Computed values

compound  space group  method  remark  result
DyNiIn  #189  DFT (r2SCAN)  -  mean Bader charge (Dy) 1.46 e; mean Bader charge (Ni) -1.08 e; mean Bader charge (In) -0.38 e
Ga$_{3}$V$_{8}$Mo$_{4}$S$_{24}$  #1  DFT (r2SCAN)  -  magnetisation 0.12 T
amorphous Ni–Hf–Al (52 at.% Ni, 35 at.% Hf and 13 at.% Al)  -  DFT (r2SCAN)  a learned potential made the glass; some cells are partly ordered; this method failed its lab check  total thermal conductivity (100 K) 1.81 W/(m K); total thermal conductivity (150 K) 2.54 W/(m K); total thermal conductivity (200 K) 3.25 W/(m K); total thermal conductivity (250 K) 3.94 W/(m K); total thermal conductivity (400 K) 5.99 W/(m K); total thermal conductivity (500 K) 7.36 W/(m K)
C14 Laves phase ScTc$_{2}$  #194  DFT (r2SCAN)  -  field gradient Vzz (Sc) 0.16 ×10²¹ V/m²; field gradient's asymmetry (Sc) 0.00; quadrupole coupling size (Sc) 0.845 MHz; highest NQR line (Sc) 0.181 MHz
Ti$_{4}$CrRh$_{3}$  #123  DFT (r2SCAN)  -  plasma frequency 4.05 eV; rms Fermi velocity 3.40 ×10⁵ m/s; resistivity times mean free path 10.7 ×10⁻¹⁶ Ω m²; lowest plasma frequency 2.60 eV; highest plasma frequency 4.61 eV; resistivity times mean free path along best axis 8.40 ×10⁻¹⁶ Ω m²
SrGeN  #129  DFT (r2SCAN)  -  bulk modulus 70 GPa
CuInTiS$_{4}$  #74  r2SCAN with spin–orbit coupling  The undoped crystal's own electrons and holes change the coefficient by 10 μV/K or more up to 10¹⁹ per cm³ at 300 K, up to 10²⁰ at 600 K and up to 10²¹ at 900 K, and the second set's often at heavier doping and lower temperature too. Those values hang on the gap, and on giving electrons and holes the same relaxation time. r2SCAN can close a real gap. HSE06 gives these bands a gap of 0.58 eV  undoped Seebeck coefficient (300 K) 27 μV/K; undoped Seebeck coefficient (600 K) 14 μV/K; undoped Seebeck coefficient (900 K) 14 μV/K
Fe$_{3}$Al$_{2}$Si$_{3}$O$_{12}$  #9  r2SCAN+U  -  rms displacement along one axis at 298 K (Fe) 0.086 Å; rms displacement along one axis at 298 K (Al) 0.059 Å; rms displacement along one axis at 298 K (Si) 0.055 Å; rms displacement along one axis at 298 K (O) 0.071 Å
W$_{4}$H$_{3}$  #220  DFT (r2SCAN)  -  volume 10.1 Å³/atom
KBaYSi$_{2}$O$_{7}$  #14  DFT (r2SCAN)  -  quadrupole coupling size (Ba) 41.9 MHz; highest NQR line (Ba) 21.4 MHz; field gradient Vzz (Y) -2.14 ×10²¹ V/m²; field gradient's asymmetry (Y) 0.57
YPd5Ge2  Immm  DFT (r2SCAN)  -  shear modulus 45.8 GPa; Young's modulus 124 GPa; Poisson ratio 0.36; density 9.34 g/cm³; hydrostatic bulk modulus 142 GPa; universal anisotropy index 0.50
Rb$_{2}$NaNiF$_{6}$  #139  r2SCAN+U  -  mean Bader basin volume (Rb) 22.8 Å³; mean Bader basin volume (Na) 7.9 Å³; mean Bader basin volume (Ni) 7.0 Å³; mean Bader basin volume (F) 14.0 Å³
Al$_{6}$C$_{3}$N$_{2}$  #166  DFT (r2SCAN)  -  nearest neighbours (Al–N) 1.81 Å; nearest neighbours (Al–C) 1.92 Å
CsAg2F3  Immm  SevenNet-0+D3(BJ) (machine-learned potential)  -  lowest optical phonon at the zone centre (negative if imaginary) 25.57 cm⁻¹
Fr$_{2}$NaCrCl$_{6}$  #225  r2SCAN+U+rVV10  -  nearest neighbours (Cr–Cl) 2.37 Å; nearest neighbours (Na–Cl) 2.78 Å; nearest neighbours (Fr–Cl) 3.65 Å
Li$_{3}$NbO$_{4}$  #121  DFT (r2SCAN)  -  density 3.260 g/cm³; mean distance to the nearest neighbour 1.900 Å; lattice constant a 4.509 Å; lattice constant c 8.907 Å; mean distance from the Nb site to its 4 nearest neighbours 1.854 Å